We ran HSE06 on monoclinic MnGa2Cl8 (No. 7) and found that its computed minimum direct band gap is 5.18 eV.